Computed values

crystal & space group & functional & remark & result \\
\hline
CaZnAsI & P3m1, trigonal & PBE+D3(BJ) & - & unit-cell volume 125.3 Å³; number of formula units Z 1 \\
perovskite-type LaRh$_{3}$B & - & PBEsol & - & conventional cell volume (5 atoms) 75.33 Å³; volume per atom 15.07 Å³ \\
Al$_{2}$VCl$_{8}$ & C2/c, monoclinic & r²SCAN+U+rVV10 & - & unit cell volume (44 atoms) 1103 Å³; volume per atom 25.07 Å³ \\
VBBiO & P4/nmm, tetragonal & SevenNet-0 (machine-learned potential) & - & unit-cell volume 140.7 Å³; number of formula units Z 2 \\
smithite (AgAsS$_{2}$) & - & r2SCAN & - & cell volume (Z = 24) 2060 Å³; volume per atom 21.46 Å³ \\
CuTaO$_{3}$ & C2/m, monoclinic & HSE06 & - & unit cell volume 565.2 Å³; number of formula units Z 8 \\
La$_{2}$Pt$_{2}$Cu & C2/m, monoclinic & r2SCAN & - & unit cell volume 464.0 Å³; number of formula units Z 4 \\
La$_{2}$NiAuC & P4/mmm, tetragonal & r2SCAN & - & unit cell volume 105.8 Å³; number of atoms in the cell 5 \\
RbLiO & Pnma, orthorhombic & HSE06 & - & volume of the unit cell 214.9 Å³; number of formula units Z 4 \\
LiY$_{7}$Cu$_{16}$O$_{32}$ & P1, triclinic & HSE06 & - & conventional cell volume 603.1 Å³; number of atoms in the cell 56 \\
Mn$_{3}$Fe$_{7}$Ni$_{2}$Pd$_{2}$ & P4mm, tetragonal & SevenNet-l3i5 (machine-learned potential) & - & volume of the unit cell 164.0 Å³; number of formula units Z 1 \\
Mg$_{2}$ScNbO$_{6}$ & Fm$\bar{3}$m, cubic & HSE06 & - & volume of the conventional unit cell 495.0 Å³; number of atoms in the cell 40 \\
ordered InGa$_{0.5}$Al$_{0.5}$O$_{3}$ & P$\bar{6}$m2, hexagonal & AM05 & - & unit-cell volume 112.7 Å³; number of atoms in the cell 10 \\
Ni3C & R-3c & PET-OMat-S (machine-learned potential) & - & cell volume (hexagonal axes) 235.2 Å³; number of formula units Z 6; volume per atom 9.802 Å³ \\
IrCu$_{2}$Al & F$\bar{4}$3m, cubic & r2SCAN & - & cell volume 204.3 Å³; number of atoms in the cell 16 \\
ZnSiN2 & R3m & PBEsol & - & unit cell volume (hexagonal axes) 125.1 Å³; number of formula units Z 3 \\
HgGa$_{2}$Se$_{3}$S & P1, triclinic & r²SCAN+rVV10 & - & conventional cell volume 173.1 Å³; number of atoms in the cell 7 \\
wurtzite MgTe & P63mc & r2SCAN & - & cell volume V 135.2 Å³; number of formula units Z 2 \\
Ti$_{6}$InSn & P$\bar{6}$m2, hexagonal & PET-MAD-S 1.6 (machine-learned potential) & - & unit cell volume (Z = 1) 143.5 Å³ \\
LiLuOF2 & P21/c & PBEsol & - & cell volume 231.4 Å³; number of atoms in the cell 20 \\
CuMoO4 & P21/c & r²SCAN+U & - & volume of the conventional unit cell 626.4 Å³; number of formula units Z 8; volume per atom 13.05 Å³ \\
Ta3Co5 & Cmmm & PBEsol & - & cell volume V 203.7 Å³; number of atoms in the cell 16 \\
Au$_{2}$SnSb & R$\bar{3}$m, rhombohedral & LDA & - & cell volume (hexagonal axes) 264.3 Å³; number of atoms in the cell 12; volume per atom 22.02 Å³ \\
MnCoB$_{2}$ & P2$_{1}$/m, monoclinic & MACE-MPA-0 (machine-learned potential) & not the ground state & unit cell volume 61.96 Å³; number of atoms in the cell 8 \\
TaW & Cmme, orthorhombic & EAM (force field) & - & unit cell volume (8 atoms) 134.5 Å³ \\
CrFeRhGe & F$\bar{4}$3m, cubic & r2SCAN & - & volume of the unit cell (16 atoms) 209.4 Å³; volume per atom 13.09 Å³ \\
TaSnGe2 & P3m1, trigonal & PET-OMAD-S (machine-learned potential) & - & volume of the unit cell 105.5 Å³; number of atoms in the cell 4; volume per atom 26.36 Å³ \\
barium yttrium oxide (BaY$_{2}$O$_{4}$) & Fd$\bar{3}$m, cubic & r2SCAN & - & unit cell volume 986.7 Å³; number of atoms in the cell 56 \\
Cs$_{3}$Ag$_{2}$InF$_{9}$ & P$\bar{3}$m1, trigonal & r2SCAN & - & cell volume V 271.4 Å³; number of atoms in the cell 15 \\
Fr2AsIBr4 & I4mm, tetragonal & r²SCAN+SOC & - & unit cell volume (Z = 2) 700.0 Å³ \\
RhSn$_{2}$ & Fm$\bar{3}$m, cubic & MS2 & - & conventional cell volume (12 atoms) 250.9 Å³ \\
Co$_{2}$AlO$_{4}$ spinel & - & PBE & - & unit cell volume (Z = 8) 561.7 Å³ \\